DFT results

O₁₄P₄Pd₃Tl₂ (Imma) by HSE06 -> calculated band gap 3.4 eV
CaTiV(PO4)3 (Cc) by r2SCAN+U -> shear modulus 59.5 GPa, tensile modulus 156 GPa, Poisson ratio (ν) 0.31, calculated density 3.05 g cm⁻³, B 136 GPa, universal elastic anisotropy (A_U) 0.06
Cu₅VZn₄ (P4/mmm) by r²SCAN -> magnetic moment 0.0 μ_B/atom
Pd₃S(001) [Cmcm] on a ZrO₂(100) [P4₂/nmc] substrate by r2SCAN+rVV10 -> shortest nearest-neighbour distance across the interface 2.12 Å
AsK₂LiO₄ (C2/m) by r²SCAN -> electron band mass 0.52 m0
L12 AgCu₃ (Pm-3m), on the lattice of PdCu3 by GGA-PBEsol -> lowest Γ-point phonon frequency excluding acoustic modes (imaginary reported as negative) 146.8 cm-1
NiO₄Sr₂ (Fd-3m) by r2SCAN+U (remark: has imaginary modes) -> lowest phonon frequency ω_min (imaginary shown as negative) -54 cm-1
O₄SnTi (Cm) by r²SCAN (remark: without LO-TO splitting) -> highest phonon wavenumber at q = 0 (without LO–TO splitting) 796 cm-1
Bi₂RhY₆ (P-62m) by r2SCAN+rVV10 -> g(E_F) 0.51 per eV per atom
BeGeSb₂ (I-42d) by r2SCAN+rVV10 -> magnetic moment 0.0 μ_B/atom
Au₅Pd₆Sc (Immm) by r²SCAN -> calculated band gap 0.0 eV
GaZr3N2 (P63/mmc) by r²SCAN -> E_form -1.5 eV/atom